DFT results

Task: estimate the HISS result for IrIn6 (P4/mmm) (at 4 GPa).
Answer: min. optical phonon freq. at Γ (imag. as negative) 34.79 cm^-1

Task: estimate the r²SCAN result for SrMg₂Ir₂ (I4/mmm).
Answer: bare plasma frequency ωpl 1.32 eV, rms band velocity at the Fermi level 3.10 ×10⁵ m/s, ρλ 102 ×10⁻¹⁶ Ω m², ωp,min 0.91 eV, ħω_p (max) 1.89 eV and figure of merit ρλ along the optimal transport axis 52.4 ×10⁻¹⁶ Ω m²

Q: What does r2SCAN+rVV10 give for monolayer SnSe on TaN(110) (remark: the sheet didn't stay whole)?
A: The work per unit area to rigidly separate the interface is 3.795 J/m^2.

Task: estimate the HSE result for ZnMn₃O₇ (R3̄).
Answer: size of the largest magnetic moment inside any manganese atomic sphere 2.62 μ_B

Q: What does HSE give for Sc₃SnO₂ (P6₃/mmc)?
A: The computed E_gap is 0.00 eV.

Q: What does r2SCAN with HSE06 band edges give for Si on Mg's site in MgSiO3 (Pbca) (site 8c at 0.14 0.12 0.15, in the growth that favours it most) (remark: further charges may be stable)?
A: The formation energy at the VBM for charge state +2 is -5.62 eV and the formation energy at the VBM for charge state 0 is 4.15 eV.

Q: What does r²SCAN give for Cs₂PdHg₂H₄ (I4/mmm)?
A: The distance to the convex hull is 54 meV/atom, the cohesive energy is 1.99 eV per atom, the crystallographic density Dx is 5.90 g/cm³ and the formation energy per atom including spin-orbit coupling is -0.235 eV per atom.

Task: estimate the GFN1-xTB (tight binding) result for AlB₃P₂As₂ (P3m1) (-1% (0001) biaxial strain).
Answer: E(ε) − E(0) 2.711 meV/atom and mean biaxial stress (tension positive) -2.953 GPa

Q: What does DD-RSH-CAM give for interstitial H in In2SnO5 (Cmcm)?
A: The (+1/0) defect level above the top of the valence band is 4.22 eV and the (+1/0) defect level below the bottom of the conduction band is 0.03 eV.

Q: What does r2SCAN+rVV10 give for cubic CdSe(110) on a cubic AlAs(100) substrate?
A: The work of separation W_sep is 0.96 J/m^2, the minimum interfacial distance is 2.44 Å and the potential step due to the interface dipole is -0.83 eV.

Task: estimate the r²SCAN result for BaZn₂In₂ (I4/mmm).
Answer: optical reflectivity R at 450 nm 57 %, optical reflectivity R at 550 nm 53 %, optical reflectivity R at 633 nm 59 % and optical reflectivity R at 650 nm 59 %

Q: What does r2SCAN+rVV10 give for CaMg₂Mn₂(CN₂)₅ (P1̄)?
A: The maximum magnetic moment on an individual atom is 4.19 μ_B, the μ_0M_s is 0.00 T and the energy of the lowest non-ferromagnetic order relative to the ferromagnetic state is -28 meV per magnetic atom.

Q: What does GGA-PBEsol give for ZnCd5S2SeTe3 (Cm)?
A: The reciprocal of the direction-averaged inverse hole effective mass is 0.136 m_e and the formation energy referenced to the Cm phases of Cd₆S₂SeTe₃ and Zn₆S₂SeTe₃ is 7.465 meV/atom.

Task: estimate the r²SCAN result for ZrPtAg (I4mm).
Answer: wavelength of the reflectance dip 410 nm and reflectance at the dip 35 %

Q: What does strained cells' stresses (r2SCAN+rVV10) give for SbAsTe₃ (C2/m) (temperature: 600, bands: hse06, carriers: electrons, doping: 19)?
A: The longitudinal modulus used as AMSET input is 48 GPa.

Task: estimate the r2SCAN shifted to the HSE06 gap result for Cd₃O₂F₂ (P2₁/c).
Answer: refractive index in the long-wavelength limit 1.85, clamped-ion dielectric permittivity ε(∞) 3.41, optical constant n at 589 nm 1.93, long-wavelength birefringence 0.028, Δn(589 nm) 0.056 and direct absorption edge (α = 1 μm⁻¹) 2.61 eV

Q: What does MS1 give for Hf₂WSb (P4/mmm)?
A: The N(E) within ~0.2 eV of EF is 0.681 states/eV per atom and the average electron speed at the Fermi level is 4.403 10⁵ m/s.

Task: estimate the r2SCAN+rVV10 result for InBr₂F (Immm).
Answer: atomic volume 25.4 Å^3/atom

Task: estimate the r2SCAN+rVV10 and r2SCAN result for TeSe₃O (P1) (remark: signs depend on the cell's orientation).
Answer: piezoelectric stress coefficient e31 -0.02 C/m2, piezoelectric stress coefficient e32 0.01 C/m2, piezoelectric stress coefficient e33 0.24 C/m2, piezoelectric stress coefficient e34 0.21 C/m2, piezoelectric stress coefficient e35 -0.09 C/m2 and piezoelectric stress coefficient e36 -0.09 C/m2

Task: estimate the r²SCAN result for InGaTeO₆ (P3̄1c) (calculated at 300 K).
Answer: κL along a 14 W m-1 K-1, κph ∥ b 14 W m-1 K-1 and κph ∥ c 13 W m-1 K-1

Task: estimate the r2SCAN+rVV10 result for Cs₂TcP₂ (Ibam).
Answer: n(Cs 5p) per atom summed over filled states 5.9, Cs 5p-band center vs. EF (occupied states) -10.54 eV, n(Tc 4d) per atom summed over filled states 6.2, Tc 4d-band center vs. EF (occupied states) -3.23 eV, n(P 3p) per atom summed over filled states 3.9 and P 3p-band center vs. EF (occupied states) -3.35 eV

Q: What does r²SCAN give for EuAg (Pnma)?
A: The B0 is 36 GPa.

Q: What does r²SCAN give for Rh₂FeGa (P4/mmm)?
A: The largest sphere-integrated spin magnetisation is 3.40 μ_B.

Q: What does r2SCAN+U give for FeP₂O₇ (P2₁)?
A: The minimum phosphorus–oxygen bond distance d_min is 1.50 Å and the minimum iron–oxygen bond distance d_min is 1.97 Å.

Task: estimate the SevenNet-l3i5 (machine-learned potential) result for Li3Hg2In3Te8 (P-4).
Answer: C44 15.35 GPa, Poisson's ratio (Hill) 0.310, polycrystalline longitudinal elastic wave velocity vl 2.768 km/s, transverse sound velocity vt of the polycrystalline aggregate 1.454 km/s and elastic-constant Debye temperature TD 148.3 K

Task: estimate the r²SCAN result for WSi2 on Si(111), with segregated Pd.
Answer: interface energy per unit area 1.38 J/m^2

Q: What does HSE give for Ba₂Cu₂Cd₂S₅ (C2/m)?
A: The unit-cell edge length a is 14.69 Å, the unit-cell parameter b is 4.121 Å, the c is 9.283 Å, the crystallographic density Dx is 5.079 g/cm³, the average nearest-neighbour interatomic distance is 2.533 Å and the angle between the a and c axes of the conventional cell is 113.7 degrees.

Q: What does r²SCAN give for Ba₂InGa₄Sn₃ (P4̄m2)?
A: The EFG Vzz (Ba) is 0.66 ×10²¹ V/m², the ηQ(Ba) is 0.05, the magnitude of e²qQ/h at the Ba site is 3.75 MHz, the highest NQR transition frequency for Ba is 1.87 MHz, the EFG Vzz (In) is -8.65 ×10²¹ V/m² and the ηQ(In) is 0.00.

Task: estimate the r²SCAN result for Ca₆N₂Se₃ (R3̄c).
Answer: hole effective mass mh* in the (001) plane 2.2 m_e and hole effective mass along the c axis 0.39 m_e

Task: estimate the r²SCAN result for BaMg₂Zn₂ (C2/m).
Answer: computed E_gap 0.00 eV

Task: estimate the HSE06+SOC result for positive charge carriers (holes) in PdSe₂O₅ (C2/c).
Answer: thermoelectric power at 600 K and a carrier density of 1e+18 cm⁻³ 763 μV K⁻¹, thermoelectric power at 600 K and a carrier density of 1e+19 cm⁻³ 564 μV K⁻¹, thermoelectric power at 600 K and a carrier density of 1e+20 cm⁻³ 366 μV K⁻¹ and thermoelectric power at 600 K and a carrier density of 1e+21 cm⁻³ 162 μV K⁻¹

Task: estimate the r2SCAN with HSE06 band edges result for Pt on Na's site in Na2PtSe2 (Cmc21) (site 4a at 0 0.06 0).
Answer: no. of unpaired electrons for defect charge +1 0.00, no. of unpaired electrons for defect charge 0 1 and no. of unpaired electrons for defect charge -1 0.00